Calculated properties

MAX-phase Mo₂GaC | r²SCAN+SOC | DOS near EF (about ±0.2 eV): 0.536 states/eV per atom
monoclinic CaZnGe₂O₆ (C2/c) | r2SCAN | modulus of rigidity: 41.0 GPa | modulus of elasticity in tension: 105 GPa | Poisson ratio (ν): 0.28 | volumetric mass density: 4.32 g/cc | inverse volume compressibility: 77.2 GPa | elastic anisotropy index Aᵁ: 1.0
monoclinic CsHgBeF₆ (C2) | r2SCAN | magnetic moment: 0.00 Bohr magnetons per atom
trigonal Fe₅Sn (P-3m1), (01-11) slab | r²SCAN+rVV10 | surface formation energy: 2.14 J/m^2